Calculated properties

formula & space group & method & result \\
\hline
Ga$_{4}$Br$_{7}$ & R$\bar{3}$m & PBEsol & volume of the unit cell (hexagonal axes, 66 atoms) 2003 Å³ \\
Sc$_{4}$CNO$_{2}$ & I4/mmm & SevenNet-0 (machine-learned potential) & volume of the conventional unit cell 187.4 Å³; number of formula units Z 2; volume per atom 11.71 Å³ \\